formula & symmetry & theory & result \\
\hline
ScRh3Zn2 & P-3m1 & r2SCAN meta-GGA & hull distance 14 meV atom⁻¹; cohesive energy 4.58 eV atom⁻¹; density of states at the Fermi level 0.41 per eV per atom; γ$_{band}$ 5.82 mJ/(mol K²); mass density 9.41 g/cm³ \\
Pd$_5$Au$_4$Bi intermetallic & P4/mmm & r2SCAN meta-GGA & hull distance 50 meV atom⁻¹; cohesive energy 3.76 eV atom⁻¹; density of states at the Fermi level 0.30 per eV per atom; γ$_{band}$ 7.1 mJ/(mol K²); mass density 14.82 g/cm³; DFT+SOC formation energy -0.095 eV atom⁻¹ \\
SrAg2GaSn & I4mm & r2SCAN meta-GGA & hull distance 30 meV atom⁻¹; cohesive energy 3.08 eV atom⁻¹; density of states at the Fermi level 0.41 per eV per atom; γ$_{band}$ 4.85 mJ/(mol K²); mass density 6.91 g/cm³; DFT+SOC formation energy -0.359 eV atom⁻¹ \\
Y3Ni4B4N3 & I4/mmm & r2SCAN meta-GGA & hull distance 27 meV atom⁻¹; cohesive energy 6.07 eV atom⁻¹; density of states at the Fermi level 0.38 per eV per atom; γ$_{band}$ 12.6 mJ/(mol K²); mass density 6.35 g/cm³ \\